First-principles data

cubic Ag2 Au1 Ge1 (F-43m) by r²SCAN => real relative permittivity (n² − k²) at 633 nm -8.8, imaginary part of the dielectric function at 633 nm 30
Sr2AuAl7 (P-4m2) by MACE-MPA-0 (machine-learned potential) => elastic stiffness constant C44 8.55 GPa, isotropic Poisson ratio (VRH) 0.363, longitudinal wave speed cL in a polycrystal 4.373 km/s, transverse sound velocity vt of the polycrystalline aggregate 2.029 km/s, Debye temperature ΘD from the average sound velocity 243.7 K
tetragonal Ir2 Mo1 Ta1 (I4/mmm) by r²SCAN => electric field gradient asymmetry η at the tantalum nucleus 0.00, electric field gradient asymmetry η at the molybdenum nucleus 0.00
hexagonal Al3 Au1 Ni1 Pt1 Zr3 (P-6) by r²SCAN => magnitude of the Ni quadrupole coupling constant 9.80 MHz, position of the highest-frequency peak in the nickel NQR spectrum 4.90 MHz, Vzz(Al) 0.98 ×10²¹ V/m², electric field gradient asymmetry η at the aluminum nucleus 0.21, magnitude of the Al quadrupole coupling constant 3.48 MHz, position of the highest-frequency peak in the aluminum NQR spectrum 1.03 MHz